Calculated properties

When La2 Na1 Rb1 Te4 (space group P2/m, monoclinic) is calculated with HSE06, the mean distance from the Rb site to its 6 nearest neighbours is 3.556 Å.

We ran r2SCAN on Na1 Rb1 S2 Zn1 (space group C2/c, monoclinic) and found that its mean distance from the Rb site to its 6 nearest neighbours is 3.445 Å.